Simulation summary

Within r2SCAN meta-GGA, a (0001) slab of diniobium carbide (Nb₂C) (space group P3̄m1, trigonal) (Nb termination above C) is found to have a surface energy per unit area of 2.62 J/m2.